Computed values

## NbGaPbO<sub>5</sub> (No. 15)
DFT (r2SCAN) results
electron density of states mass: 1.9 m_e
effective density of conduction states at 300 K: 6.7e+19 per cm³
distance to the next conduction band: 0.02 eV
hole mass: 0.74 m_e
hole density of states mass: 0.83 m_e
effective density of valence states at 300 K: 1.9e+19 per cm³

## Mg<sub>6</sub>Sb<sub>2</sub>PN (No. 225)
DFT (r2SCAN) results
gap slope with pressure: -7.9 meV/GPa
theoretical gap slope with log volume: 0.55 eV
theoretical least direct gap slope with log volume: 0.55 eV
hydrostatic bulk modulus: 69.3 GPa